{"formula": "CoPSe", "sg": "Pmn21", "xc": "PBEsol", "net magnetic moment μ [μ_B/atom]": 0.00}
{"formula": "ScNb3C4", "sg": "Pm-3m", "xc": "r2SCAN", "Fermi velocity (RMS average) [10⁵ m/s]": 7.13}
{"formula": "AgV3S6", "sg": "P31m", "case": "double counting: fixed, kelvin: 600", "xc": "PBEsol+DMFT at 600 K with a fixed double counting, paramagnetic", "DMFT gap in the paramagnetic phase [eV]": 0.0, "effective mass enhancement from dynamical mean-field theory": 1.9, "coefficient of the T-linear electronic heat capacity per formula unit in DMFT [mJ/(mol K²)]": 81.3, "DMFT long-time local moment along one axis in the paramagnetic state, maximum over sites [μ_B]": 0.8, "largest DMFT instantaneous on-site magnetic moment (z component) [μ_B]": 1.95}
{"formula": "Tl2Mn3Se4", "sg": "Ibam", "xc": "r2SCAN", "ΔE_f [eV atom⁻¹]": -0.80}
{"formula": "Nb2Pb2C", "sg": "P-3m1", "xc": "r2SCAN", "mass density [g/cm^3]": 9.86, "formation energy with respect to competing phases [meV atom⁻¹]": 108, "atomisation energy per atom [eV atom⁻¹]": 5.47, "total DOS at the Fermi energy [per eV per atom]": 0.53}
{"formula": "Ba4Fe2S4I5", "sg": "I4/m", "xc": "PBE", "mass density [g/cm^3]": 4.76, "formation energy with respect to competing phases [meV atom⁻¹]": -14, "atomisation energy per atom [eV atom⁻¹]": 3.92}
{"formula": "InAl2", "sg": "I4/mmm", "case": "4 GPa", "xc": "PBEsol", "lowest zone-centre optic mode frequency (negative when imaginary) [cm-1]": 70.34}
{"formula": "orthorhombic MoTe2", "xc": "r2SCAN+rVV10", "mass density [g/cm^3]": 7.46, "formation energy with respect to competing phases [meV atom⁻¹]": 15, "atomisation energy per atom [eV atom⁻¹]": 3.96, "total DOS at the Fermi energy [per eV per atom]": 0.22, "experiment": "MoTe2 (P63/mmc): density = 7.7 g/cm³, cohesive energy = 4.05 eV per atom (heats of formation)"}
{"formula": "BiI3-type DyI3", "xc": "HSE06", "remark": "4f levels left out", "calculated direct gap E_g^dir [eV]": 3.94}
{"formula": "ordered In0.75Ga0.25P", "sg": "Pmn21", "xc": "r2SCAN", "net magnetic moment μ [μ_B/atom]": 0.00}
{"formula": "CsCl-type RbI", "xc": "LDA", "mean high-frequency relative permittivity": 3.556, "long-wavelength index of refraction (isotropic average)": 1.886, "Δn (n_e − n_o)": 0.000, "experiment": "RbI (Fm-3m): electronic permittivity = 2.714 (at 589 nm, at sodium D line, not extrapolated to infinite wavelength); RbI (cubic, Fm-3m): refractive index = 1.6474 (at 589 nm, 298 K)"}
{"formula": "Sr4Mn3O9", "sg": "P-6", "xc": "r2SCAN+U", "calculated band gap [eV]": 2.05}
{"formula": "alpha-BiBr", "xc": "r2SCAN+rVV10", "largest principal effective mass of holes [m_e]": 2.59, "separation ΔE between the top valence band and the next lower band at the hole band edge [eV]": 0.10, "smallest splitting between the lowest and next conduction bands near the conduction band minimum [eV]": 0.01, "minimum splitting between the top two valence bands near the VBM [eV]": 0.03, "averaged effective mass of the heavier carrier type (electron or hole) [m_e]": 0.62}
{"formula": "Na2PtS2", "sg": "Immm", "xc": "r2SCAN", "calculated band gap [eV]": 0.96}
{"formula": "BaZn2Sn2", "sg": "P4/nmm", "xc": "r2SCAN", "electrical resistivity due to phonon scattering at 300 K in the direction of highest conductivity, calculated with r²SCAN [μΩ-cm]": 15.50, "r2SCAN electrical resistivity anisotropy ratio (max/min)": 7.35, "r2SCAN electron-phonon resistivity at 77 K in the Ziman approximation [μΩ-cm]": 4.59, "r2SCAN phonon-limited TCR at 300 K [% per K]": 0.344, "r2SCAN Drude scattering time τ at 300 K [fs]": 10.2, "r2SCAN plasma frequency [eV]": 4.69}
{"formula": "Mn9Be5Si13", "sg": "I4mm", "case": "double counting: fixed, kelvin: 600", "xc": "PBEsol+DMFT at 600 K with a fixed double counting, paramagnetic", "DMFT gap in the paramagnetic phase [eV]": 0.0, "effective mass enhancement from dynamical mean-field theory": 1.3, "coefficient of the T-linear electronic heat capacity per formula unit in DMFT [mJ/(mol K²)]": 28.4, "DMFT long-time local moment along one axis in the paramagnetic state, maximum over sites [μ_B]": 0.2, "largest DMFT instantaneous on-site magnetic moment (z component) [μ_B]": 1.74}